{"compound": "ordered YSBr₀.₅Cl₀.₅", "space_group": "Pmm2, orthorhombic", "method": "r2SCAN+rVV10", "electric field gradient Vzz at Br [×10²¹ V/m²]": -8.37, "electric field gradient asymmetry η at the bromine nucleus": 0.16, "magnitude of the Br quadrupole coupling constant [MHz]": 62.5, "highest nuclear quadrupole resonance frequency of bromine [MHz]": 31.4, "electric field gradient Vzz at Cl [×10²¹ V/m²]": -3.62, "electric field gradient asymmetry η at the chlorine nucleus": 0.79}
{"compound": "Nb₂WMn", "space_group": "P4/mmm, tetragonal", "method": "r2SCAN", "electric field gradient Vzz at Mn [×10²¹ V/m²]": 1.80, "electric field gradient asymmetry η at the manganese nucleus": 0.00, "magnitude of the Mn quadrupole coupling constant [MHz]": 14.4, "highest nuclear quadrupole resonance frequency of manganese [MHz]": 4.31}
{"compound": "Tl₂U₃S₈", "space_group": "C2/m, monoclinic", "method": "r2SCAN+rVV10", "electric field gradient Vzz at Tl [×10²¹ V/m²]": -5.19, "electric field gradient asymmetry η at the thallium nucleus": 0.66}
{"compound": "AgMn2InS4", "space_group": "I-42m", "method": "r2SCAN", "electric field gradient Vzz at In [×10²¹ V/m²]": -3.16, "electric field gradient asymmetry η at the indium nucleus": 0.00, "magnitude of the In quadrupole coupling constant [MHz]": 59.0, "highest nuclear quadrupole resonance frequency of indium [MHz]": 9.84, "electric field gradient Vzz at S [×10²¹ V/m²]": 6.09, "electric field gradient asymmetry η at the sulfur nucleus": 0.11}
{"compound": "Cu3Hf3S8", "space_group": "R-3m", "method": "r2SCAN", "electric field gradient Vzz at Hf [×10²¹ V/m²]": 8.27, "electric field gradient asymmetry η at the hafnium nucleus": 0.04, "magnitude of the Hf quadrupole coupling constant [MHz]": 674, "highest nuclear quadrupole resonance frequency of hafnium [MHz]": 144}
{"compound": "TiCo₆Si₆", "space_group": "P6/mmm, hexagonal", "method": "r2SCAN", "electric field gradient Vzz at Ti [×10²¹ V/m²]": -4.33, "electric field gradient asymmetry η at the titanium nucleus": 0.00, "magnitude of the Ti quadrupole coupling constant [MHz]": 25.8, "highest nuclear quadrupole resonance frequency of titanium [MHz]": 5.54, "electric field gradient Vzz at Co [×10²¹ V/m²]": -2.87, "electric field gradient asymmetry η at the cobalt nucleus": 0.81}
{"compound": "COS (carbonyl sulphide)", "space_group": "R3m, rhombohedral", "method": "r2SCAN+rVV10", "electric field gradient Vzz at S [×10²¹ V/m²]": 16.6, "electric field gradient asymmetry η at the sulfur nucleus": 0.00, "magnitude of the S quadrupole coupling constant [MHz]": 27.9, "highest nuclear quadrupole resonance frequency of sulfur [MHz]": 13.9}
{"compound": "La2Rh3PdSi4", "space_group": "P-4m2", "method": "r2SCAN", "electric field gradient Vzz at La [×10²¹ V/m²]": 5.52, "electric field gradient asymmetry η at the lanthanum nucleus": 0.24, "magnitude of the La quadrupole coupling constant [MHz]": 27.5, "highest nuclear quadrupole resonance frequency of lanthanum [MHz]": 5.86, "electric field gradient Vzz at Pd [×10²¹ V/m²]": 4.34, "electric field gradient asymmetry η at the palladium nucleus": 0.00}
{"compound": "Ba₂NiZnN", "space_group": "P4/mmm, tetragonal", "method": "r2SCAN", "electric field gradient Vzz at Ni [×10²¹ V/m²]": -2.15, "electric field gradient asymmetry η at the nickel nucleus": 0.00, "magnitude of the Ni quadrupole coupling constant [MHz]": 8.43, "highest nuclear quadrupole resonance frequency of nickel [MHz]": 4.21, "electric field gradient Vzz at Zn [×10²¹ V/m²]": -3.16, "electric field gradient asymmetry η at the zinc nucleus": 0.00}
{"compound": "TlPrP₂Se₆", "space_group": "P2₁/c, monoclinic", "method": "r2SCAN+rVV10", "electric field gradient Vzz at Tl [×10²¹ V/m²]": 6.40, "electric field gradient asymmetry η at the thallium nucleus": 0.40}
{"compound": "Ba₄InI₂Br", "space_group": "P2/m, monoclinic", "method": "r2SCAN+rVV10", "electric field gradient Vzz at In [×10²¹ V/m²]": 15.0, "electric field gradient asymmetry η at the indium nucleus": 0.22, "magnitude of the In quadrupole coupling constant [MHz]": 279, "highest nuclear quadrupole resonance frequency of indium [MHz]": 46.3, "electric field gradient Vzz at Br [×10²¹ V/m²]": -4.46, "electric field gradient asymmetry η at the bromine nucleus": 0.67}
{"compound": "RbNa₂LaCl₆", "space_group": "R3, rhombohedral", "method": "r2SCAN+rVV10", "electric field gradient Vzz at Rb [×10²¹ V/m²]": 2.95, "electric field gradient asymmetry η at the rubidium nucleus": 0.00, "magnitude of the Rb quadrupole coupling constant [MHz]": 9.53, "highest nuclear quadrupole resonance frequency of rubidium [MHz]": 4.76, "electric field gradient Vzz at La [×10²¹ V/m²]": 2.61, "electric field gradient asymmetry η at the lanthanum nucleus": 0.00}